DFT results

orthorhombic Ti2As(0 0 1) surface (Pnma), t_film = 12.2 Å / PBEsol / theoretical band-gap energy: 0.00 eV
corundum-type vanadium(III) oxide (R-3c) / HSE06 / theoretical band-gap energy: 1.71 eV; vs lab value: V2O3 (phase not stated): band gap = 0.6 eV (approximate, insulating phase below about 150 K)
monoclinic Cr2Se9 (C2/c) / HSE06 / theoretical band-gap energy: 1.17 eV
orthorhombic vanadium dioxyfluoride (P2_12_12_1) / HSE06 / theoretical band-gap energy: 3.51 eV
Ge2Si2C (R3m), -1.2% biaxial strain in the (0001) plane / GFN1-xTB (tight binding) / theoretical band-gap energy: 0.00 eV
orthorhombic silver metasilicate (P2_12_12_1) / an optimally tuned hybrid with spin-orbit coupling / theoretical band-gap energy: 3.19 eV
cubic aluminum nitride (Fm-3m) / GW (G₀W₀@r2SCAN) / theoretical band-gap energy: 6.89 eV; vs lab value: AlN (wurtzite, P63mc): band gap = 6.2 eV (300 K, direct)
ScPd14Au (P4/mmm) / r2SCAN / theoretical band-gap energy: 0.00 eV
monoclinic C8H4Cl2N2 (C2/c), under an applied pressure of 2 GPa / GLLB-SC / theoretical band-gap energy: 3.31 eV
monoclinic CuAl7 (C2/m) / SCAN / theoretical band-gap energy: 0.00 eV
TiV4W (F-43m), +1% biaxial strain in the (001) plane / HSEsol / theoretical band-gap energy: 0.00 eV
monoclinic AgCuGa2Te2Se2 (C2) / HSE06 / theoretical band-gap energy: 1.19 eV
triclinic Ni9O10 (P-1) / r2SCAN+U / theoretical band-gap energy: 0.57 eV
rhombohedral HfNb3S6 (R-3) / PBEsol / theoretical band-gap energy: 0.31 eV
AsCl11 (P-1) / HSE06 / theoretical band-gap energy: 2.46 eV
RbFe3Mo2O11 (P321) / r2SCAN+U / theoretical band-gap energy: 2.31 eV
BaRh2BiSb (P21/m) / HSE06 / theoretical band-gap energy: 0.00 eV
tetragonal Ir4Rh5Ni (P4/mmm) / PBEsol / theoretical band-gap energy: 0.00 eV
orthorhombic FrNiCoF6 (Imma) / HSE06 / theoretical band-gap energy: 2.30 eV
double perovskite Ba2InSbO6, start: r²SCAN / GW (G₀W₀@r2SCAN) / theoretical band-gap energy: 3.23 eV
orthorhombic NbNiPt (Pmmn) / MS-PBEl / theoretical band-gap energy: 0.00 eV
aluminum antimonide, uniaxial [110] strain of -1% / HSE06 / theoretical band-gap energy: 1.70 eV; vs lab value: unstrained AlSb (F-43m): band gap = 1.65 eV (300 K)
LaSnSe (P4/nmm) / rev-vdW-DF2 / theoretical band-gap energy: 0.00 eV
orthorhombic Ga2Al2AsSb3 (Pmm2), Pmm2-ordered / r2SCAN50 / theoretical band-gap energy: 2.91 eV